Computed values

According to r2SCAN, PtPd₂Ti [P4/mmm] has an interband imaginary permittivity ε″ at 0.5 eV of 8.9, an interband imaginary permittivity ε″ at 0.75 eV of 14, an interband imaginary permittivity ε″ at 1 eV of 27, an interband imaginary permittivity ε″ at 1.25 eV of 44, an interband imaginary permittivity ε″ at 1.5 eV of 47 and an interband imaginary permittivity ε″ at 2 eV of 48.
According to r2SCAN, the 119Sn Mössbauer spectrum of Sn₂Ni₇SiP₂ [I4/mmm] has an isomer shift (IS) at the Sn site relative to CaSnO₃ or SnO₂ of 2.11 mm/s, an electric quadrupole splitting at the tin nucleus of -0.64 mm/s, a principal component of the electric field gradient at the tin site of 7.72 ×10²¹ V/m² and an EFG asymmetry parameter η at the Sn site of 0.00.
According to r2SCAN+rVV10, the 119Sn Mössbauer spectrum of SnSb₆Te₁₀ [R-3m] has an isomer shift (IS) at the Sn site relative to CaSnO₃ or SnO₂ of 3.43 mm/s, an electric quadrupole splitting at the tin nucleus of -0.03 mm/s, a principal component of the electric field gradient at the tin site of 0.34 ×10²¹ V/m² and an EFG asymmetry parameter η at the Sn site of 0.00.
According to HSE06, IrPS [P2₁/c] has a calculated E_g of 2.12 eV.
According to r2SCAN, Ba4PoTe3 [Pm-3m] has a ΔH_f of -2.06 eV/atom.
At the r2SCAN level, 51R-SiC shows a high-frequency dielectric constant of 6.62, a vibrational part of the static dielectric constant of 3.34, an optical index n of 2.57, a birefringence of 0.047, a normal-incidence reflectivity from ε_∞ of 0.194 and an electronic polarizability of 3.22 Å³ per formula unit. Measurements on SiC (3C, F-43m) find an electronic permittivity of 6.38 (298 K). Measurements on SiC (moissanite, P63mc) find a refractive index of 2.69 (single crystal). Measurements on SiC (phase not stated) find a size of the birefringence of 0.043 (single crystal, at 589 nm).
At the r2SCAN level, Cs₄GeO₄ [P-1] shows an effective mass of electrons at an angle of 5° to [1−10] of 0.43 m0, an electron effective mass along [110] of 0.73 m0 and an electron effective mass at 5° from the normal to the ab plane of 0.82 m0.
At the r2SCAN+rVV10 level, PbBaTl₂Cl₆ [P2₁/c] shows an energy above the hull (EAH) of 75 meV per atom, an E_coh of 3.56 eV/atom, a theoretical density of 4.98 g/cm3 and a spin-orbit-corrected formation energy per atom of -1.697 eV/atom.
At the HSE06 level, Ga₂AuAgSe₄ [I-4] shows an average volume per atom of 24.8 Å³ per atom.
At the r2SCAN+rVV10 level, BaSr2MnSe4 [Cmcm] shows a bulk modulus of 43 GPa.
At the r2SCAN+rVV10 level, Ag₃SbSe₂S₂ [C2] shows a high-frequency edge of the phonon DOS of 353 cm-1, a zone-center wavenumber ν_LO of the highest longitudinal mode of 353 cm-1, a centroid of the phonon DOS of 138 cm-1, a Debye temperature θ_D from the average phonon frequency of 265 K, a widest gap in the phonon density of states of 78 cm-1 and a zero-point energy (ZPE) of 25.7 meV per atom.
According to r2SCAN+U+rVV10, W₂FeCl₁₀ [C2/c] has an average Bader charge of Fe of 1.35 e, an average Bader charge of W of 2.08 e and an average Bader charge of Cl of -0.55 e.
According to r2SCAN, Fe₅MnW₂B₂ [P4/mbm] has a principal component of the electric field gradient at the boron site of -0.43 ×10²¹ V/m², an EFG asymmetry parameter η at the B site of 0.39, a magnitude of the B quadrupole coupling constant of 0.423 MHz and a highest-frequency B NQR line of 0.217 MHz.
According to HSE06 with spin–orbit coupling, positive charge carriers (holes) in jadeite (AlNaSi₂O₆) has a Seebeck coefficient α for a doping density of 1e+18/cm³ at room temperature of 717 uV/K, a Seebeck coefficient α for a doping density of 1e+19/cm³ at room temperature of 519 uV/K, a Seebeck coefficient α for a doping density of 1e+20/cm³ at room temperature of 326 uV/K and a Seebeck coefficient α for a doping density of 1e+21/cm³ at room temperature of 164 uV/K.
At the r2SCAN level, Hf4PdC2 [Cmcm] shows a calculated SOC-corrected band gap of 0.00 eV.
At the evGW@r2SCAN level, BaKAs [P6₃/mmc] shows a calculated E_g of 1.53 eV.